r2SCAN meta-GGA run on Au6InSb2Sr in No. 63 finished: average atomic basin volume of strontium from Bader analysis = 19.6 Å³, average atomic basin volume of gold from Bader analysis = 23.4 Å³, average atomic basin volume of indium from Bader analysis = 17.6 Å³, average atomic basin volume of antimony from Bader analysis = 29.1 Å³
r2SCAN meta-GGA run on W3Al in Cmmm finished: ε1 at 633 nm = 11, imaginary dielectric function ε2(633 nm) = 30
GGA-PBEsol run on AlInN3Sc in No. 156 (remark: without LO-TO splitting) finished: highest-frequency Γ mode without LO–TO splitting = 664 cm⁻¹
r2SCAN meta-GGA run on BaFeZnAs2 in P4/nmm finished: D_calc = 6.10 g cm⁻³, formation energy with respect to competing phases = 13 meV per atom, crystal binding energy relative to isolated atoms = 3.53 eV/atom, DOS at the Fermi level = 0.03 per eV per atom
r2SCAN meta-GGA run on Bi3CuO6 in No. 10, 1s core orbital of oxygen, reference: IrO2, in space group 136 finished: BE relative to the VBM = 528.05 eV, binding energy shift ΔEB = -1.95 eV, core-level shift excluding final-state screening = -2.37 eV, screening contribution to the core-level shift = 0.43 eV
PBEsol0 run on Cs2Ba2AsSb in P4mm finished: calculated bandgap = 1.99 eV
WC run on Heusler HfPd2Sn finished: electronic density of states near the Fermi level (within about 0.2 eV) = 0.402 states/eV per atom, average Fermi velocity = 5.417 10⁵ m/s
r2SCAN+rVV10 run on melt-quenched amorphous germanium-tellurium-selenium (46 at.% Ge, 5 at.% Te and 49 at.% Se) (remark: a learned potential made the glass; this method failed its lab check; its conductivities tend to be low) finished: κAF at 300 K = 0.187 W m⁻¹ K⁻¹, thermal diffusivity D at T = 300 K = 0.129 mm²/s